Calculated properties

We ran r2SCAN and r2SCAN+rVV10 on zirconium trichloride [C2/m, monoclinic] and found that its largest ω_LO among the polar modes is 366 cm-1.
When C14H14CoN8O2 [P21/c] is calculated with r2SCAN+rVV10 and HSE06, the largest ω_LO among the polar modes is 3220 cm-1.
When cubic strontium manganite is calculated with r2SCAN+U and HSE06, the largest ω_LO among the polar modes is 795 cm-1.
When CrTa₃(PO₄)₆ [R3, rhombohedral] is calculated with r2SCAN+U and HSE06, the largest ω_LO among the polar modes is 1306 cm-1.